[r2SCAN+U+rVV10] Cu2BaTlCl6 (C2/c, monoclinic): distance between the nearest copper and chlorine atoms = 2.21 Å, distance between the nearest barium and chlorine atoms = 3.09 Å, distance between the nearest thallium and chlorine atoms = 3.16 Å
[r²SCAN] Au2AgLa (Pmmn, orthorhombic): distance between the nearest silver and gold atoms = 2.90 Å, distance between the nearest lanthanum and gold atoms = 3.11 Å
[r²SCAN] NbCuGa (P21/m): distance between the nearest copper and gallium atoms = 2.47 Å, distance between the nearest niobium and gallium atoms = 2.74 Å
[r2SCAN+rVV10] C14H14N2NiO5S2 (P-1, triclinic): distance between the nearest hydrogen and oxygen atoms = 0.98 Å, distance between the nearest hydrogen and carbon atoms = 1.08 Å, distance between the nearest carbon and oxygen atoms = 1.25 Å, distance between the nearest nitrogen and carbon atoms = 1.34 Å, d_NN(C–C) = 1.38 Å, distance between the nearest carbon and sulfur atoms = 1.74 Å
[r²SCAN] YbIrF7 (P21): distance between the nearest iridium and fluorine atoms = 1.91 Å, distance between the nearest ytterbium and fluorine atoms = 2.12 Å
[r2SCAN+U] SrCoP2O8 (R-3, rhombohedral): distance between the nearest phosphorus and oxygen atoms = 1.52 Å, distance between the nearest cobalt and oxygen atoms = 1.87 Å, distance between the nearest strontium and oxygen atoms = 2.74 Å
[r²SCAN] SrMnCuGe2 (I-4m2): distance between the nearest copper and germanium atoms = 2.52 Å, distance between the nearest manganese and germanium atoms = 2.52 Å, distance between the nearest strontium and germanium atoms = 3.30 Å
[r²SCAN] InSc2S (R-3m, rhombohedral): distance between the nearest scandium and sulfur atoms = 2.55 Å, distance between the nearest scandium and indium atoms = 3.08 Å
[r2SCAN+rVV10] Cd2Mg2RbAs3 (R-3m, rhombohedral): distance between the nearest magnesium and arsenic atoms = 2.59 Å, distance between the nearest cadmium and arsenic atoms = 2.63 Å, distance between the nearest rubidium and arsenic atoms = 3.51 Å
[r²SCAN] Cu4RuZr5 (P4/mmm, tetragonal): distance between the nearest zirconium and copper atoms = 2.80 Å, distance between the nearest zirconium and ruthenium atoms = 2.82 Å
[r²SCAN] GaCo3 (P6_3/mmc, hexagonal): d_NN(Co–Co) = 2.50 Å, distance between the nearest cobalt and gallium atoms = 2.52 Å
[r²SCAN] GaNi14Mo (P4/mmm, tetragonal): d_NN(Ni–Ni) = 2.46 Å, distance between the nearest molybdenum and nickel atoms = 2.50 Å, distance between the nearest nickel and gallium atoms = 2.50 Å